Calculations on Ta4Cr2Ge3C3 (C2/c) with DFT (r2SCAN) yield a states at the Fermi level of 0.44 per eV per atom.
Calculations on NiPd12Bi3 (P4/mmm) with DFT (r2SCAN) yield a states at the Fermi level of 0.44 per eV per atom.